{"formula": "RbCdF3", "sg": "Pm-3m, No. 221", "xc": "RPBE", "conventional cell volume [Å³]": 95.67, "number of atoms in the cell": 5}
{"formula": "Ga3Al5", "sg": "Cmmm", "xc": "DFT (LDA)", "conventional cell volume [Å³]": 261.3, "number of formula units Z": 2, "volume per atom [Å³]": 16.33}
{"formula": "CuInF4", "sg": "C2/m, No. 12", "xc": "PET-MAD-S 1.6 (machine-learned potential)", "conventional cell volume [Å³]": 169.8, "number of formula units Z": 2}
{"formula": "Cd2Zn2Se3Te", "sg": "Cm", "xc": "DFT-r2SCAN", "conventional cell volume [Å³]": 433.9, "number of formula units Z": 2}